ErTa4C5 (R-3m, #166) was studied in r2SCAN, where its V/N equals 11.8 Å^3/atom.